When BiO₃Y (space group R3c) is calculated with r2SCAN, the volume of the conventional unit cell (hexagonal axes) is 477.0 Å³ and the number of formula units Z is 6. We ran rev-vdW-DF2 on Ba2SbTe2F3 (space group Aem2) and found that its volume of the conventional unit cell is 857.3 Å³, its number of atoms in the cell is 32 and its volume per atom is 26.79 Å³. We ran r2SCAN on Ba₂CuO₄ (space group I4/mmm) and found that its volume of the conventional unit cell (14 atoms) is 207.5 Å³. When CsRb2CeCl8 (space group P2/m) is calculated with r²SCAN+rVV10, the volume of the conventional unit cell is 372.1 Å³, the number of formula units Z is 1 and the volume per atom is 31.01 Å³. We ran r2SCAN on Mg2ZnIn (space group Imm2) and found that its volume of the conventional unit cell is 167.0 Å³, its number of formula units Z is 2 and its volume per atom is 20.87 Å³. We ran MS0 on CaZn3S2Se2 (space group R3m) and found that its volume of the conventional unit cell (hexagonal axes) is 571.0 Å³, its number of atoms in the cell is 24 and its volume per atom is 23.79 Å³. When Ga₂IrNi (space group Fm-3m) is calculated with r²SCAN+rVV10, the volume of the conventional unit cell is 207.8 Å³ and the number of formula units Z is 4. When CCa₂LaP (space group P4mm) is calculated with PBEsol, the volume of the conventional unit cell (5 atoms) is 122.4 Å³ and the volume per atom is 24.47 Å³. When Co₄Si₅ (space group I4/mmm) is calculated with PBEsol, the volume of the conventional unit cell (Z = 2) is 198.0 Å³ and the volume per atom is 11.00 Å³. We ran r2SCAN on FLuO₃Se (space group P2₁/m) and found that its volume of the conventional unit cell (Z = 2) is 191.5 Å³. We ran r²SCAN+U on FeInF5 (space group C2/c) and found that its volume of the conventional unit cell (Z = 4) is 390.6 Å³. When As₃Ga₂In (space group P3m1) is calculated with PBE, the volume of the conventional unit cell (Z = 1) is 154.5 Å³.